DFT (r2SCAN) run on AlMgLiH6 (P321) finished: bulk modulus = 48 GPa
r²SCAN+rVV10 run on C13H13NO6 (P-1) finished: electron effective mass = 7.50 electron masses
hybrid DFT (HSE06) run on VSbSe4 (C2/m) finished: calculated least direct gap = 0.61 eV
r²SCAN+rVV10 run on Si-La-Zr-P-O glass (cation ratio Si:La:Zr:P = 70:13:10:7) (remark: a learned potential made the glass) finished: Cahill-Pohl minimum thermal conductivity at 300 K = 0.88 W/(m K), Cahill-Pohl minimum thermal conductivity at high temperature = 0.97 W/(m K), longitudinal speed of sound = 4.80 km/s, transverse speed of sound = 2.78 km/s
hybrid DFT (HSE06) run on arsenopyrite-type iridium pernitride, uniaxial strain ∥ [010]: -1% finished: lattice constant a = 4.824 Å, lattice constant b = 4.836 Å, lattice constant c = 4.865 Å, density = 13.55 g/cm³, mean distance to the nearest neighbour = 1.613 Å, shortest distance from Ir to its first shell of neighbours = 2.020 Å
DFT (r2SCAN) run on Sc16Co24Ir7Pd (C2/m) finished: formation energy = -0.47 eV per atom
DFT (r2SCAN) run on Ca3SbN (P63/mmc) finished: hole mass (in the ab plane) = 0.56 m_e, hole mass (along c) = 0.14 m_e
hybrid DFT (HSE06) run on Pb3SeTe2 (Cmmm), at 6 GPa finished: density of states within about 0.2 eV of the Fermi level = 0.322 states/eV per atom
r²SCAN+rVV10 run on Ti3Al(0001) [P6_3/mmc] on a Hf3Al3C5(0001) [P6_3/mmc] substrate finished: work of separation = 3.41 J/m², shortest distance across = 2.58 Å, contact potential = 1.09 eV
DFT (r2SCAN) run on PtPd6Ni2 (C2/m) finished: mean Bader basin volume (Ni) = 10.9 Å³, mean Bader basin volume (Pd) = 14.8 Å³, mean Bader basin volume (Pt) = 17.0 Å³
DFT (r2SCAN) run on Ruddlesden–Popper Ta2CaLi2O7 (Pnma) finished: hole mass (along b) = 3.7 m_e, hole mass (along a) = 5.6 m_e, hole mass (along c) = 8.0 m_e
r²SCAN+rVV10 with HSE06 band edges run on ZrCl2(0001) [R3m] contacted by SrSn2As2(0001) [R-3m] (remark: this method failed a lab check: a barrier's change between two metals on one substrate) finished: electron barrier = 0.75 eV, hole barrier = 0.62 eV
DFT (r2SCAN) run on CuPt3Ca2As4 (P-4m2) finished: density = 9.02 g/cm³
r²SCAN with HSE06 band edges run on Al8SbAs7 (F-43m), Sb antisite on the Al site, Wyckoff 16e, fractional coordinates (0.62, 0.62, 0.62), defect formation energy minimized over allowed chemical potentials (remark: further charges may be stable) finished: formation energy with Fermi level in mid gap = 2.01 eV
DFT (r2SCAN) run on LaRuSiN (P4/nmm) finished: states at the Fermi level = 0.22 per eV per atom
hybrid DFT (HSE06) run on HgZnSe2 (Pna21) finished: calculated band gap = 1.07 eV